Tm2Co3Si5 (C2/c) | r2SCAN | Tm 5d PDOS at E_F (states/eV/Tm atom): 0.35 | Co 3d PDOS at E_F (states/eV/Co atom): 0.61 | Si 3p PDOS at E_F (states/eV/Si atom): 0.17
MgMn5I12 (C2/m) | r2SCAN+U+rVV10 | main component V_zz of the EFG tensor at Mg: 0.00 ×10²¹ V/m²
cubic TaN(100) on top of cubic C(111) | r2SCAN+rVV10 with HSE06 band edges (remark: this method failed a lab check: a barrier's change between two metals on one substrate) | electron Schottky barrier: 4.78 eV | hole Schottky barrier: 0.53 eV
Rb₂NaNpCl₆ (P2₁/c) | r2SCAN+rVV10 | V/N: 30 Å3/atom
Zr₃Mn₈Al (Cm) | r2SCAN | smallest manganese–manganese separation d_min: 2.45 Å | minimum Mn–Al interatomic distance: 2.85 Å | minimum Zr–Mn interatomic distance: 2.89 Å
CsGaSe₃ (P2₁/c), N replacing Se, 4e (0.05, 0.68, 0.86) | r2SCAN+rVV10 with HSE06 band edges | number of unpaired electrons in the 0 charge state: 1 | number of unpaired electrons in the -1 charge state: 0.00
BaYCuFeO₅ (P4mm) | r2SCAN+U | total magnetic moment per atom: 0.0 Bohr magnetons per atom
Fe₅B₂ (C2/c) | vdW-DF-cx | ΔE_f: -0.3 eV atom⁻¹
PtSO4 (P42/m), at 300 K | r2SCAN | wavenumber below which modes carry 50% of the heat in a polycrystal with 100 nm grains: 86 cm^-1 | wavenumber below which modes carry 90% of the heat in a polycrystal with 100 nm grains: 182 cm^-1
amorphous Al75Ba25 oxide | r2SCAN (remark: a learned potential made the glass) | low-frequency dielectric constant: 10.173
Ga₂AlP₃ (Cm), (010)-plane biaxial strain: +1% | PBEsol | V/N: 21 Å3/atom
MgHg₂Se₃ (Imm2), Se-on-Hg antisite, optimal growth conditions for forming the defect | r2SCAN+rVV10 with HSE06 band edges (remark: further charges may be stable) | formation energy with the Fermi level at midgap: 1.51 eV
LuMn3B2 (P6/mmm), (11-21) surface | r2SCAN | work function Φ: 3.9 eV
BaYZn₃CoO₇ (Cmc2₁) | HSE06 | size of the largest magnetic moment inside any cobalt atomic sphere: 2.90 Bohr magnetons | size of the largest magnetic moment inside any oxygen atomic sphere: 0.20 Bohr magnetons
Pd₂MnGa (I4/mmm) | r2SCAN | main component V_zz of the EFG tensor at Pd: 1.15 ×10²¹ V/m² | palladium electric field gradient (EFG) asymmetry parameter: 0.81 | absolute value of the nuclear quadrupole coupling constant of palladium: 18.4 MHz | highest Pd NQR frequency: 5.03 MHz | main component V_zz of the EFG tensor at Mn: 0.36 ×10²¹ V/m² | manganese electric field gradient (EFG) asymmetry parameter: 0.03
Mn3O5(OH) (Cm) | r2SCAN+U | total magnetic moment per atom: 0.4 Bohr magnetons per atom
C₁₂H₆N₄ (C2/c) | HSE06 | theoretical band gap: 5.0 eV
Y5GaS4 (Cmcm) | r2SCAN+rVV10 | K_0: 96 GPa
ZnF2 (Pbcn), (001) surface, ending in F over Zn | r2SCAN | outward displacement of the outermost F atoms relative to the slab centre: -0.06 Å
ordered Sr₀.₂₅Ca₀.₇₅Te (Cmmm) | r2SCAN | r2SCAN gap without SOC: 1.96 eV
V₆FeRu₅ (Immm) | r2SCAN | Drude plasma frequency: 4.22 eV | square root of the mean-square Fermi velocity: 3.04 ×10⁵ m/s | ρ_0 × λ: 9.25 ×10⁻¹⁶ Ω m² | lowest free-carrier plasma energy: 3.85 eV | ω_p,max: 4.43 eV | electrical resistivity times electron mean free path (ρ·λ) for transport along the best axis: 8.01 ×10⁻¹⁶ Ω m²
LaYTe3 (Cmcm), (011) surface, ending in Te over Te and Te | r2SCAN+rVV10 | outward displacement of the outermost Te atoms relative to the slab centre: -0.09 Å
GaVO₄ (gallium orthovanadate) (P2/c) | r2SCAN | average electron effective mass: 1.58 m0
TiIr₂O₆ (P4₂/mnm) | r2SCAN | total magnetic moment per atom: 0.0 Bohr magnetons per atom
Ba₃Y₂Cu₂PtO₁₀(001) surface (C2/m), outermost layer a half-occupied layer of O, subsurface O, from the bulk band edges | r2SCAN | surface electron affinity: 3.6 eV
Al(001) on BeAl2O4(101) (olivine structure) | r2SCAN+rVV10 | interfacial spacing d: 1.11 Å
Lu₂Co₂O₇ (I4₁/a) | r2SCAN+U | total magnetic moment per atom: 0.0 Bohr magnetons per atom
ZnNiF₆ (R-3) | HSE06 | theoretical band gap: 3.7 eV
RbNa₂Ge₂Br₇ (Imm2) | r2SCAN+rVV10 | main component V_zz of the EFG tensor at Rb: -0.51 ×10²¹ V/m² | rubidium electric field gradient (EFG) asymmetry parameter: 0.34 | absolute value of the nuclear quadrupole coupling constant of rubidium: 1.64 MHz | highest Rb NQR frequency: 0.835 MHz | main component V_zz of the EFG tensor at Na: 0.40 ×10²¹ V/m² | sodium electric field gradient (EFG) asymmetry parameter: 0.95
MgCN2 (Pnma), at 1.5 GPa | r2SCAN | lowest optical-branch frequency at the BZ center (negative for an imaginary mode): 114.6 cm^-1 | mean κ_lat (T = 300 K): 15.66 W/mK | Tr(κ_L)/3 at 300 K with zero isotopic mass variance: 16.22 W/mK
Na₂VCl₆ (P2₁/c) | r2SCAN+U | ΔE_f: -1.6 eV atom⁻¹
ordered NiGe₀.₁₂₅Si₀.₈₇₅ (P-1), isolated P solute atom | r2SCAN (remark: it replaces Ge; with a chemical potential of 0.0 eV for the replaced atom) | enthalpy of dissolution of the solute from its elemental form: -0.34 eV